First-principles data

Calculations on VCoNiRh [Pmmm, orthorhombic] with DFT-r2SCAN yield an electrons per atom (filled shells, V 3d) of 3.8, a band centre from the Fermi level (filled shells, V 3d) of -2.80 eV, an electrons per atom (filled shells, Co 3d) of 7.8, a band centre from the Fermi level (filled shells, Co 3d) of -2.63 eV, an electrons per atom (filled shells, Ni 3d) of 8.8 and a band centre from the Fermi level (filled shells, Ni 3d) of -2.36 eV.

With DFT-r2SCAN, we obtain for Ni8Be3AlSi4 [R3] a bulk modulus of 196 GPa.

Calculations on La5Sb4As [I4/mmm] with r2SCAN+rVV10 yield a permittivity at 633 nm (ε1) of 8.6 and a permittivity at 633 nm (ε2) of 8.7.

Calculations on Fe5B2(40-1) surface [C2/c, monoclinic] with DFT-r2SCAN yield a surface energy of 2.80 J/m².

Calculations on beta-Li3TaO4 (at 10 GPa) with DFT-r2SCAN (remark: doubtful) yield a hole mass (harmonic mean over directions) of 1.782 m_e.

Calculations on NaAlTe2 [C2/c, monoclinic] with DFT-r2SCAN yield a volume of 31.3 Å³ per atom.

With DFT-r2SCAN, we obtain for Y5Zn [C2/m, monoclinic] a resistivity times mean free path along worst axis of 42.3 ×10⁻¹⁶ Ω m².

Calculations on CsK4CuO2Se [P4/mmm] with MACE-MPA-0 (machine-learned potential) (remark: without LO-TO splitting) yield a top optical phonon of 625 cm⁻¹.

With optB86b-vdW, we obtain for PtSiS [P2_13, cubic] a computed least direct gap of 1.58 eV.

Calculations on ScZr2Ti3N6 [C2/m, monoclinic] with DFT-r2SCAN yield an electrons per atom (filled shells, Sc 3d) of 1.6, a band centre from the Fermi level (filled shells, Sc 3d) of -4.25 eV, an electrons per atom (filled shells, Zr 4d) of 2.4, a band centre from the Fermi level (filled shells, Zr 4d) of -4.55 eV, an electrons per atom (filled shells, Ti 3d) of 2.4 and a band centre from the Fermi level (filled shells, Ti 3d) of -3.79 eV.

With DFT-r2SCAN, we obtain for Ru2HfSi [Fm-3m, cubic] (at 600 K) a cubic forces at classical thermal displacements percent of harmonic of 14, a four phonon percent of heat carrying phonons scattering of 9 and a tunnelling percent of conductivity of 2.

With DFT-r2SCAN, we obtain for the neutral selenium vacancy in pyrite-type CuSe2 (Se-rich) a defect formation energy of 0.78 eV.